According to r2SCAN, InSc$_{3}$ [Pm$\bar{3}$m, No. 221] has a volume of the unit cell (4 atoms) of 92.64 Å³.
At the r2SCAN level, RuSb [Pnma, No. 62] shows a volume of the unit cell (Z = 4) of 148.0 Å³.
At the r2SCAN level, BiIO$_{2}$Sr [Cmcm, No. 63] shows a volume of the unit cell of 466.4 Å³ and a number of formula units Z of 4.
At the r2SCAN level, CdCl$_{4}$O$_{2}$Y$_{2}$ [P2$_{1}$/m, No. 11] shows a volume of the unit cell (Z = 2) of 400.3 Å³.
At the r2SCAN+U level, GaO$_{8}$V$_{3}$ [Cm, No. 8] shows a volume of the unit cell of 273.1 Å³ and a number of atoms in the cell of 24.
At the r2SCAN level, copper cadmium germanium selenide [Pc, No. 7] shows a volume of the unit cell (Z = 2) of 370.4 Å³.
At the LDA level, Ge$_{3}$S$_{2}$Se$_{4}$ [P3m1, No. 156] shows a volume of the unit cell of 183.8 Å³, a number of atoms in the cell of 9 and a volume per atom of 20.42 Å³.
At the GFN1-xTB (tight binding) level, Al$_{2}$GaInP$_{4}$ [Amm2, No. 38] shows a volume of the unit cell of 363.9 Å³ and a number of formula units Z of 2.